Simulation summary

Sr2Au3GaAl4 [P-4m2]
functional: r2SCAN meta-GGA
electron occupation of the 5d subshell per gold atom: 9.6
gold 5d band centre (filled states only, Fermi level at zero): -5.38 eV
electron occupation of the 4s subshell per gallium atom: 1.2
gallium 4s band centre (filled states only, Fermi level at zero): -6.46 eV
electron occupation of the 4p subshell per gallium atom: 2.5
gallium 4p band centre (filled states only, Fermi level at zero): -3.09 eV

In3SnTe4 [I4/mmm]
functional: r2SCAN+rVV10
electron occupation of the 5s subshell per indium atom: 1.5
indium 5s band centre (filled states only, Fermi level at zero): -4.75 eV
electron occupation of the 5p subshell per indium atom: 1.6
electron occupation of the 5s subshell per tin atom: 1.8
tin 5s band centre (filled states only, Fermi level at zero): -6.41 eV
electron occupation of the 5p subshell per tin atom: 2.0